First-principles data

We ran r²SCAN on rhombohedral Cs2NaAl3F12 (space group R-3m, No. 166) and found that its Raman shift of the strongest line is 533 1/cm, its integrated intensity of the strongest Raman line as a percentage of the total is 60, its Raman scattering efficiency of the most intense mode is 7.1 ×10⁻⁹ per cm per sr, its total Raman scattering efficiency is 12 ×10⁻⁹ per cm per sr and its mean ε∞ is 2.02.